Computed values

KNaHfF6 (P-31c) was studied in r2SCAN, where its EFG tensor eigenvalue V_zz for K equals 0.011 ×10²¹ V/m², its EFG asymmetry parameter η at the K site equals 0.00, its K quadrupolar coupling constant C_Q (absolute value) equals 0.016 MHz, its max. NQR freq. (K) equals 0.008 MHz, its EFG tensor eigenvalue V_zz for Na equals 0.44 ×10²¹ V/m² and its EFG asymmetry parameter η at the Na site equals 0.00.

SrAu2(SO4)4 (C2/m, #12) was studied in r2SCAN, where its EFG tensor eigenvalue V_zz for Sr equals 1.14 ×10²¹ V/m², its EFG asymmetry parameter η at the Sr site equals 0.90, its Sr quadrupolar coupling constant C_Q (absolute value) equals 8.40 MHz, its max. NQR freq. (Sr) equals 1.30 MHz, its EFG tensor eigenvalue V_zz for S equals -4.69 ×10²¹ V/m² and its EFG asymmetry parameter η at the S site equals 0.78.

U2CoC2H (Immm) was studied in r2SCAN, where its EFG tensor eigenvalue V_zz for Co equals -10.3 ×10²¹ V/m², its EFG asymmetry parameter η at the Co site equals 0.40, its Co quadrupolar coupling constant C_Q (absolute value) equals 105 MHz, its max. NQR freq. (Co) equals 22.1 MHz, its EFG tensor eigenvalue V_zz for C equals -0.17 ×10²¹ V/m² and its EFG asymmetry parameter η at the C site equals 0.19.

La3MgIr (P-1, #2) was studied in r2SCAN, where its EFG tensor eigenvalue V_zz for Mg equals -0.29 ×10²¹ V/m², its EFG asymmetry parameter η at the Mg site equals 0.77, its Mg quadrupolar coupling constant C_Q (absolute value) equals 1.38 MHz and its max. NQR freq. (Mg) equals 0.379 MHz.

Within r2SCAN, Zr2FeGa8 (P4/mmm, #123) is found to have an EFG tensor eigenvalue V_zz for Zr of -1.28 ×10²¹ V/m², an EFG asymmetry parameter η at the Zr site of 0.00, a Zr quadrupolar coupling constant C_Q (absolute value) of 5.45 MHz, a max. NQR freq. (Zr) of 1.63 MHz, an EFG tensor eigenvalue V_zz for Fe of 1.51 ×10²¹ V/m² and an EFG asymmetry parameter η at the Fe site of 0.00.

MgAl2(AsO4)2(OH)2·8H2O (P-1, #2) was studied in r2SCAN, where its EFG tensor eigenvalue V_zz for Mg equals 0.42 ×10²¹ V/m², its EFG asymmetry parameter η at the Mg site equals 0.61, its Mg quadrupolar coupling constant C_Q (absolute value) equals 2.04 MHz, its max. NQR freq. (Mg) equals 0.575 MHz, its EFG tensor eigenvalue V_zz for As equals -2.57 ×10²¹ V/m² and its EFG asymmetry parameter η at the As site equals 0.24.

Within r2SCAN, Ca2Rh5InGa2 (P4/mbm, #127) is found to have an EFG tensor eigenvalue V_zz for Ca of 2.65 ×10²¹ V/m², an EFG asymmetry parameter η at the Ca site of 0.75, a Ca quadrupolar coupling constant C_Q (absolute value) of 2.61 MHz, a max. NQR freq. (Ca) of 0.526 MHz, an EFG tensor eigenvalue V_zz for In of 3.95 ×10²¹ V/m² and an EFG asymmetry parameter η at the In site of 0.00.

Within r2SCAN, VWMo2 (P4/mmm, #123) is found to have an EFG tensor eigenvalue V_zz for V of 0.17 ×10²¹ V/m², an EFG asymmetry parameter η at the V site of 0.00, a V quadrupolar coupling constant C_Q (absolute value) of 0.210 MHz, a max. NQR freq. (V) of 0.045 MHz, an EFG tensor eigenvalue V_zz for W of -1.12 ×10²¹ V/m² and an EFG asymmetry parameter η at the W site of 0.00.

MgAg2Bi (P4/mmm, #123) was studied in r2SCAN, where its EFG tensor eigenvalue V_zz for Mg equals 0.89 ×10²¹ V/m², its EFG asymmetry parameter η at the Mg site equals 0.00, its Mg quadrupolar coupling constant C_Q (absolute value) equals 4.27 MHz, its max. NQR freq. (Mg) equals 1.28 MHz, its EFG tensor eigenvalue V_zz for Ag equals -6.92 ×10²¹ V/m² and its EFG asymmetry parameter η at the Ag site equals 0.00.

Within r²SCAN+rVV10, KCaCdBr5 (C2/c, #15) is found to have an EFG tensor eigenvalue V_zz for K of 1.78 ×10²¹ V/m², an EFG asymmetry parameter η at the K site of 0.16, a K quadrupolar coupling constant C_Q (absolute value) of 2.60 MHz, a max. NQR freq. (K) of 1.30 MHz, an EFG tensor eigenvalue V_zz for Ca of -2.13 ×10²¹ V/m² and an EFG asymmetry parameter η at the Ca site of 0.23.

Within r2SCAN, Ca2Au17 (R-3m) is found to have an EFG tensor eigenvalue V_zz for Ca of 1.00 ×10²¹ V/m², an EFG asymmetry parameter η at the Ca site of 0.00, a Ca quadrupolar coupling constant C_Q (absolute value) of 0.990 MHz and a max. NQR freq. (Ca) of 0.212 MHz.

Within r2SCAN, SrNi5Si2 (Immm) is found to have an EFG tensor eigenvalue V_zz for Sr of -1.28 ×10²¹ V/m², an EFG asymmetry parameter η at the Sr site of 0.77, a Sr quadrupolar coupling constant C_Q (absolute value) of 9.43 MHz, a max. NQR freq. (Sr) of 1.49 MHz, an EFG tensor eigenvalue V_zz for Si of 1.55 ×10²¹ V/m² and an EFG asymmetry parameter η at the Si site of 0.24.

Within r²SCAN+rVV10, TlAuHfTe3 (P2_1/m, #11) is found to have an EFG tensor eigenvalue V_zz for Tl of 7.03 ×10²¹ V/m², an EFG tensor eigenvalue V_zz for Hf of -10.3 ×10²¹ V/m², a Hf quadrupolar coupling constant C_Q (absolute value) of 835 MHz and a max. NQR freq. (Hf) of 179 MHz.

Within r2SCAN, K2SrBe2Cl8 (R-3m, #166) is found to have an EFG tensor eigenvalue V_zz for K of -1.16 ×10²¹ V/m², an EFG asymmetry parameter η at the K site of 0.00, a K quadrupolar coupling constant C_Q (absolute value) of 1.69 MHz, a max. NQR freq. (K) of 0.847 MHz, an EFG tensor eigenvalue V_zz for Sr of -6.35 ×10²¹ V/m² and an EFG asymmetry parameter η at the Sr site of 0.00.

Within r2SCAN, Zr2V4Si3C3 (C2/c, #15) is found to have an EFG tensor eigenvalue V_zz for Zr of -2.08 ×10²¹ V/m², an EFG asymmetry parameter η at the Zr site of 0.77, a Zr quadrupolar coupling constant C_Q (absolute value) of 8.84 MHz and a max. NQR freq. (Zr) of 2.43 MHz.

Within r²SCAN+rVV10, Sr2Pd2Sb (C2/c, #15) is found to have an EFG tensor eigenvalue V_zz for Sr of 4.65 ×10²¹ V/m², an EFG asymmetry parameter η at the Sr site of 0.66, a Sr quadrupolar coupling constant C_Q (absolute value) of 34.3 MHz, a max. NQR freq. (Sr) of 5.51 MHz, an EFG tensor eigenvalue V_zz for Pd of 15.7 ×10²¹ V/m² and an EFG asymmetry parameter η at the Pd site of 0.37.